DFT results

LiBr₂ (No. 2) by PBEsol -> density 3.337 g/cm³, mean distance to the nearest neighbour 2.492 Å, lattice constant a 4.325 Å, lattice constant b 4.479 Å, lattice constant c 9.896 Å, mean distance from the Br site to its first shell of neighbours 2.638 Å